Computed values

We ran DFT-r2SCAN on V6MoIr in Amm2 and found that its C44 is 49.8 GPa, its C55 is 118 GPa and its C66 is 53.4 GPa.
We ran DFT-r2SCAN on Mg₂Na₃O₆Sb in C2/m and found that its C44 is 56.8 GPa, its C55 is 58.4 GPa, its C66 is 91.9 GPa, its C15 is 3.5 GPa, its C25 is -0.7 GPa and its C35 is 1.4 GPa.
We ran DFT-r2SCAN on Ru₂TaY in Fm3̄m and found that its C11 is 360 GPa, its C12 is 106 GPa and its C44 is 54.0 GPa.
When Al₂Si₇Sr₅ in C2/m is calculated with DFT-r2SCAN, the C44 is 34.2 GPa, the C55 is 36.7 GPa, the C66 is 30.1 GPa, the C15 is -0.6 GPa, the C25 is 1.6 GPa and the C35 is -4.6 GPa.
When NiO₂₄P₆V₅ in P1 is calculated with r²SCAN+U, the C11 is 168 GPa, the C12 is 124 GPa, the C13 is 110 GPa, the C22 is 206 GPa, the C23 is 117 GPa and the C33 is 234 GPa.
When CdF₆Sn in R3̄ is calculated with DFT-r2SCAN, the C15 is -7.4 GPa.
We ran DFT-r2SCAN on A15 Nb₃Te and found that its C11 is 321 GPa, its C12 is 104 GPa and its C44 is 82.5 GPa.
When BaCuS₃Y in P2₁/m is calculated with DFT-r2SCAN, the C44 is 30.1 GPa, the C55 is 28.4 GPa, the C66 is 41.5 GPa, the C15 is -4.2 GPa, the C25 is -2.2 GPa and the C35 is 2.2 GPa.
When Al₃Cu₂Hf₃Rh in P6̄2m is calculated with DFT-r2SCAN, the C11 is 237 GPa, the C12 is 93.9 GPa, the C13 is 122 GPa, the C33 is 202 GPa and the C44 is 110 GPa.
We ran r²SCAN+U on CuFe₂O₁₂V₃ in P1̄ and found that its C44 is 27.1 GPa, its C55 is 38.9 GPa, its C66 is 30.3 GPa, its C14 is 0.4 GPa, its C15 is -11.1 GPa and its C16 is -1.2 GPa.
When DyNiSi2 in Cmcm is calculated with DFT-r2SCAN, the C44 is 94.1 GPa, the C55 is 74.3 GPa and the C66 is 84.4 GPa.
When CdSTe₄Zn₄ in Imm2 is calculated with r²SCAN+rVV10 and r²SCAN, the C44 is 32.6 GPa, the C55 is 31.4 GPa and the C66 is 14.6 GPa.
We ran r²SCAN+U+rVV10 on K₂Ni(CO₃)₂·4H₂O in P2₁/c and found that its C44 is 17.7 GPa, its C55 is 11.5 GPa, its C66 is 10.3 GPa, its C15 is 10.1 GPa, its C25 is 8.1 GPa and its C35 is 0.1 GPa.
We ran DFT-r2SCAN on AuLiO₆Sr₃ in R3̄c and found that its C11 is 189 GPa, its C12 is 75.3 GPa, its C13 is 52.9 GPa, its C33 is 179 GPa, its C44 is 48.5 GPa and its C14 is -2.7 GPa.
When Cu₂Hf₂Ti₃ in R3m is calculated with DFT-r2SCAN, the C11 is 194 GPa, the C12 is 106 GPa, the C13 is 76.0 GPa, the C33 is 211 GPa, the C44 is 41.4 GPa and the C14 is 12.8 GPa.
We ran DFT-r2SCAN on GeIrTi in Pnma and found that its C11 is 276 GPa, its C12 is 141 GPa, its C13 is 135 GPa, its C22 is 303 GPa, its C23 is 183 GPa and its C33 is 373 GPa.
We ran r²SCAN+U on iron orthovanadate-I and found that its C44 is 49.7 GPa, its C55 is 34.7 GPa, its C66 is 41.1 GPa, its C14 is 4.6 GPa, its C15 is 9.7 GPa and its C16 is 9.7 GPa.
We ran DFT-r2SCAN on Ni₂Sc₂Sn in Immm and found that its C11 is 190 GPa, its C12 is 110 GPa, its C13 is 83.8 GPa, its C22 is 173 GPa, its C23 is 82.9 GPa and its C33 is 136 GPa.
We ran r²SCAN+U on CaGe₂O₇V in C2 and found that its C46 is 19.4 GPa.
When Y8Mg in Fmmm is calculated with DFT-r2SCAN, the C11 is 53.9 GPa, the C12 is 34.5 GPa, the C13 is 25.4 GPa, the C22 is 48.6 GPa, the C23 is 35.5 GPa and the C33 is 54.5 GPa.
When C₂₂H₃₀FeO₄ in P1̄ is calculated with r²SCAN+rVV10, the C11 is 20.6 GPa, the C12 is 7.7 GPa, the C13 is 4.3 GPa, the C22 is 20.0 GPa, the C23 is 8.6 GPa and the C33 is 23.2 GPa.
We ran DFT-r2SCAN on NdCrS3 in Pnma and found that its C44 is 59.7 GPa, its C55 is 54.9 GPa and its C66 is 70.7 GPa.
When Ag₂Ba₄Rh in C2/m is calculated with DFT-r2SCAN, the C11 is 38.1 GPa, the C12 is 18.3 GPa, the C13 is 15.8 GPa, the C22 is 36.5 GPa, the C23 is 15.4 GPa and the C33 is 20.2 GPa.
When C₂H₁₀As₂N₂O₄ in C2/c is calculated with r²SCAN+rVV10, the C46 is -2.5 GPa.